Calculated properties

thallium rhenium technetium sulfide Tl₂ReTcS₄ [P1], temperature: 300 | self-consistent phonons (a learned potential corrected by r²SCAN+rVV10, on DFT's structure as the potential relaxed it when warm) | vibrational free energy at 300 K by SCPH in a potential corrected to r2SCAN: -23.2 meV per atom | vibrational entropy at 300 K by SCPH in a potential corrected to r2SCAN: 280.0 J/(mol K) | temperature from which it is stable by SCPH in a potential corrected to r2SCAN: 0.0 K | anharmonicity σ, without zero-point motion, at 300 K by SCPH in a potential corrected to r2SCAN: 0.17
Ti₂BaAs₂O [P4/mmm] | PBEsol+DMFT | electronic heat capacity coefficient γ: 10.446 mJ/(mol K²)
intermetallic YNi [Cmcm] | PBEsol+DMFT | electronic heat capacity coefficient γ: 4.114 mJ/(mol K²)
antiperovskite CdNi₃N | r2SCAN | energy above hull: 0.0 meV/atom | cohesive energy: 4.06 eV/atom | states at Fermi level: 0.50 per eV per atom | unenhanced Sommerfeld coefficient: 5.90 mJ/(mol K²) | density: 9.04 g/cm³
intermetallic V₅Ga [Cmmm] | PBEsol+DMFT | electronic heat capacity coefficient γ: 20.040 mJ/(mol K²)
Sr2Pt5Zn5 [Pmmm] | r2SCAN | energy above hull: 67 meV/atom | cohesive energy: 3.97 eV/atom | states at Fermi level: 0.31 per eV per atom | unenhanced Sommerfeld coefficient: 8.6 mJ/(mol K²) | density: 11.16 g/cm³ | formation energy with spin-orbit coupling: -0.662 eV/atom
sodium tin phosphide NaSnP [P6₃mc] | r²SCAN+rVV10 | vibrational entropy (50 K): 15.0 J/(mol K) | vibrational entropy (100 K): 40.5 J/(mol K) | vibrational entropy (200 K): 80.4 J/(mol K) | vibrational entropy (298 K): 107.4 J/(mol K) | vibrational entropy (600 K): 157.8 J/(mol K) | vibrational entropy (1000 K): 195.6 J/(mol K)
intermetallic NbNiPd₂ [Pmmn] | r2SCAN | energy above hull: 36 meV/atom | cohesive energy: 5.17 eV/atom | states at Fermi level: 0.55 per eV per atom | unenhanced Sommerfeld coefficient: 5.20 mJ/(mol K²) | density: 10.59 g/cm³